Simulation summary

Task: estimate the r²SCAN result for LiSc2Si2 [P4/mbm].
Answer: conventional cell volume (10 atoms) 180.8 Å³

Q: What does r²SCAN give for MgYSn2 [I4/mmm]?
A: The volume of the conventional unit cell is 196.4 Å³, the number of atoms in the cell is 8 and the volume per atom is 24.54 Å³.

Q: What does r²SCAN give for AuBiO2 [P4mm]?
A: The cell volume V is 62.94 Å³ and the number of atoms in the cell is 4.

Task: estimate the r²SCAN+D4 result for HfGe16Si15S48 [P1].
Answer: unit cell volume 1894 Å³ and number of atoms in the cell 80

Task: estimate the PBEsol+U result for ordered Mg0.5Cd0.5 [Pm-3m].
Answer: volume of the conventional unit cell (2 atoms) 41.17 Å³ and volume per atom 20.59 Å³

Task: estimate the GGA-PBEsol result for PdO [F-43m].
Answer: volume of the unit cell 110.1 Å³ and number of atoms in the cell 8

Q: What does r²SCAN+U give for RuVO4 [I41md]?
A: The unit cell volume is 245.3 Å³ and the number of formula units Z is 4.

Q: What does GGA-PBE give for WMo [Cmmm]?
A: The conventional cell volume is 63.77 Å³, the number of formula units Z is 2 and the volume per atom is 15.94 Å³.

Task: estimate the PBE+D3(BJ) result for NbWSe4 [Cm].
Answer: volume of the unit cell 242.7 Å³ and number of atoms in the cell 12

Q: What does r²SCAN+rVV10 give for Si3As2S3 [P-1]?
A: The unit cell volume is 376.5 Å³ and the number of atoms in the cell is 16.

Task: estimate the GGA-PBE result for ZrNbSiGe [Pmm2].
Answer: volume of the unit cell (8 atoms) 142.9 Å³ and volume per atom 17.86 Å³

Q: What does r²SCAN+rVV10 give for TlLuS2 [R-3m]?
A: The cell volume V (hexagonal axes) is 295.0 Å³ and the number of formula units Z is 3.

Task: estimate the vdW-DF2 result for ordered Ba0.6Sr0.4TiO3 [C2/m].
Answer: unit cell volume (50 atoms) 664.0 Å³ and volume per atom 13.28 Å³

Task: estimate the r²SCAN result for Ra2HgSn [Fm-3m].
Answer: volume of the unit cell (Z = 4) 653.3 Å³

Q: What does GGA-PBEsol give for CsAgF3 [I4/mcm]?
A: The conventional cell volume is 342.9 Å³, the number of formula units Z is 4 and the volume per atom is 17.15 Å³.

Task: estimate the r²SCAN+rVV10 result for VTe4 [P4/mcc].
Answer: unit cell volume 293.5 Å³ and number of atoms in the cell 10

Task: estimate the r²SCAN+SOC result for NaSr2LaSe4 [P2/m].
Answer: volume of the unit cell 236.6 Å³ and number of formula units Z 1

Q: What does GGA-PBEsol give for ordered Hf0.5Ti0.5O2 [P2/c] (remark: doubtful: the cells may differ in a second way, such as a distortion that only some of them made, so their differences needn't come from the stated change)?
A: The cell volume (12 atoms) is 129.9 Å³ and the volume per atom is 10.82 Å³.

Task: estimate the mBEEF result for InB3P2Sb2 [P-4m2].
Answer: cell volume V (8 atoms) 143.4 Å³

Task: estimate the PET-OMat-S (machine-learned potential) result for Ge2N2O [Cmc21].
Answer: unit-cell volume (Z = 4) 285.9 Å³ and volume per atom 14.29 Å³

Task: estimate the GGA-PBEsol result for TiZrCu2 [P4mm].
Answer: unit cell volume 61.33 Å³ and number of formula units Z 1

Q: What does GGA-PBEsol give for CsRbSnCl6 [F-43m]?
A: The unit cell volume (36 atoms) is 1072 Å³.

Q: What does r²SCAN give for MgTe [Fm-3m]?
A: The cell volume (Z = 4) is 210.0 Å³.

Q: What does r²SCAN+rVV10 give for Cs8K8Pb15PdCl48 [P1]?
A: The unit-cell volume (80 atoms) is 2599 Å³.